crystal & symmetry & functional & formation energy [eV atom⁻¹] \\
\hline
AsIrPd & P4/nmm, #129 & DFT (r2SCAN) & -0.27 \\